r2SCAN predicts that rhombohedral MgZnTi<sub>2</sub>O<sub>6</sub> (R3) has a net moment of 0.00 μB/formula unit.
vdW-DF3-opt2 predicts that tolbachite (CuCl2) (C2/m) (remark: in its own antiferromagnetic order) has a net moment of 0.00 μB/formula unit.
r2SCAN gives rhombohedral Na<sub>3</sub>ScF<sub>6</sub> (R3) a net moment of 0.00 μB/formula unit.
PBE predicts that orthorhombic Mn<sub>2</sub>FeNi<sub>3</sub> (Pmmm) (remark: another spin order may be lower) has a net moment of 6.52 μB/formula unit.